Ba3BO3P in P63/mmc, #194
functional: r2SCAN + spin-orbit coupling
undoped electrical conductivity over relaxation time at 900 K: 0.00032 ×10¹⁸ per Ω m s

CuYS2 in Pnma, #62
functional: r2SCAN + spin-orbit coupling
intrinsic S at T = 900 K (DOS scattering model): -376 μV K⁻¹

AgAuTi in I4mm, #107
functional: LDA
average DOS within approximately ±0.2 eV of the Fermi level: 0.753 states/eV per atom
average Fermi velocity: 1.432 10⁵ m/s
maximum local spin moment: 0.000 μ_B

NiMg14CaO16 in Pmmm, #47
functional: r2SCAN+U
Ni quadrupolar coupling constant CQ (absolute value): 24.6 MHz
highest zero-field quadrupole resonance frequency of the Ni nuclei: 12.3 MHz

Zr3Ba2O8 in C2/m, #12, valence-band holes
functional: r2SCAN + spin-orbit coupling
peak thermoelectric power factor per relaxation time at 300 K: 21 ×10¹⁰ W/(m K² s)
peak thermoelectric power factor per relaxation time at 600 K: 30 ×10¹⁰ W/(m K² s)
peak thermoelectric power factor per relaxation time at 900 K: 30 ×10¹⁰ W/(m K² s)

GaInAg2O4 in P-3m1, #164
functional: r2SCAN + spin-orbit coupling
remark: The undoped crystal's own electrons and holes change the coefficient by 10 μV/K or more up to 10¹⁸ per cm³ at 600 K and up to 10¹⁹ at 900 K, and the second set's often at heavier doping and lower temperature too. Those values, of which some even have their sign reversed, hang on the gap, and on giving electrons and holes the same relaxation time. r2SCAN usually makes a gap too narrow. HSE06 gives these bands a gap of 1.74 eV
intrinsic electron or hole concentration at 600 K: 4.8e+16 per cm³
intrinsic electron or hole concentration at 900 K: 1.2e+18 per cm³

In3ScN4 in P-43m, #215
functional: r²SCAN
lowest optical-branch frequency at the BZ center (negative for an imaginary mode): 118.2 cm^-1

PdB2O4 in I-42d
functional: r²SCAN
remark: without LO-TO splitting
highest Γ-point phonon frequency: 1176 cm^-1

PdRhGe2 in Pmn21, #31
functional: r²SCAN
average volume per atom: 15.6 A^3/atom

BeCdO2 in I-42d, #122, T = 300 K
functional: r²SCAN
50% quantile of the κL-weighted phonon frequency distribution: 56 cm^-1
90% quantile of the κL-weighted phonon frequency distribution: 319 cm^-1

Ba3Si2As4 in C2/c, #15
functional: r2SCAN+rVV10
E_f: -0.91 eV atom⁻¹

a-Si30B42N21H7 (at.%, mass density 2.657 g cm⁻³)
functional: r2SCAN+rVV10
remark: a learned potential made the glass
pressure: 4.3 GPa